titanium vanadium nitride (Ti₃VN₄) in Cmmm, (110) slab, terminated by half a plane of TiV over 2 N by r²SCAN => electron work function 3.4 eV
NbIrSn intermetallic in F4̄3m by r²SCAN => shear modulus 78.3 GPa, Young's modulus 206 GPa, negative ratio of transverse to axial strain 0.32, ρ 11.2 g/cc, bulk modulus (K) 187 GPa, universal elastic anisotropy index 0.02
SnSeTe in P-3m1 by rVV10 => lowest ω_opt(Γ) (< 0 if imaginary) 32.87 cm-1
GdPdZn intermetallic in Pnma, (210) slab by r²SCAN => electron work function 3.6 eV
lithium bismuth neptunium sulfide (LiBiNpS₄) in Imma by r²SCAN+rVV10 => mean Li Bader volume 4.2 Å^3, mean Bi Bader volume 21.6 Å^3, mean Np Bader volume 19.1 Å^3, mean S Bader volume 33.4 Å^3
manganese ruthenium arsenide (MnRuAs) in P6̄2m by r²SCAN => K0 172 GPa
Sr2SmCu2NbO8 in I4/mcm by r²SCAN+U => total magnetization excluding 4f moments 0.00 μB per formula unit
Fm-3m PbS(110) on I-42d CuInSe2(110) by r²SCAN+rVV10 with HSE06 band edges => valence band offset ΔEv (positive if lower in the substrate) 0.205 eV, conduction band offset ΔEc (positive if lower in the substrate) -0.0929 eV
beta-gallium oxide, zirconium–indium complex (Zr_Ga–In_Ga) by r²SCAN => E_bind for (In_Ga-Zr_Ga)⁺ from In_Ga⁰ + Zr_Ga⁺ (positive = bound) 0.01 eV
tantalum niobium sulfide (Ta₃NbS₈) in R3̄m by r²SCAN+rVV10 => Fermi-level density of states g(EF) in the presence of SOC 0.52 per eV per atom, E_coh (SOC) 5.74 eV per atom
TeSe₆Cl₂ in C2/c, nitrogen atom occupying a selenium lattice site by the study of a defect (r²SCAN+rVV10, against HSE06's band edges) => defect formation energy at mid-gap under the most favorable growth conditions 3.00 eV
Cs₄Au₇Sn₂ intermetallic in R3̄m by r²SCAN => Fermi-level density of states 0.24 per eV per atom